DFT (r2SCAN) predicts that Pd15PtZn4 (space group P4/mmm) has a plasma frequency of 4.52 eV, an rms band velocity at the Fermi level of 3.05 ×10⁵ m/s, an electrical resistivity times electron MFP of 8.90 ×10⁻¹⁶ Ω m², a minimum unscreened plasma frequency of 4.04 eV, a plasma frequency along the direction where it is highest of 4.74 eV and a ρλ along the most favorable axis of 8.38 ×10⁻¹⁶ Ω m².